According to r2SCAN meta-GGA, Al1 C3 Zr4 [P63/mmc] has an interband ε2 averaged over 800–2500 nm of 24.